Calculated properties

DFT (r2SCAN) predicts that SrCa3Ag4 [Pmm2] has a unit cell volume of 224.2 Å³ and a number of formula units Z of 1.

PET-OMat-S (machine-learned potential) gives Mn2Au4Ag3 [C2/m, no. 12] a unit-cell volume of 309.4 Å³ and a number of atoms in the cell of 18.

DFT (r2SCAN) gives Pt3Cu4 [R3m] a unit-cell volume (hexagonal axes) of 281.7 Å³, a number of formula units Z of 3 and a volume per atom of 13.41 Å³.

DFT (PBEsol) predicts that Hg3STe2 [P3m1, no. 156] has a conventional cell volume of 378.2 Å³, a number of atoms in the cell of 12 and a volume per atom of 31.52 Å³.

DFT (r2SCAN) predicts that SrBaSb [I4/mmm, no. 139] has a unit cell volume of 477.1 Å³ and a number of formula units Z of 4.

PET-OMat-S (machine-learned potential) predicts that B20 CoGe [P213] has a cell volume V of 99.93 Å³, a number of formula units Z of 4 and a volume per atom of 12.49 Å³.

DFT (r2SCAN) predicts that CsCdAs [P-6m2, no. 187] has a unit cell volume of 105.6 Å³ and a number of atoms in the cell of 3.

DFT (PBE) gives lead tetrachloride [P41212, no. 92] a volume of the unit cell of 805.2 Å³, a number of formula units Z of 4 and a volume per atom of 40.26 Å³.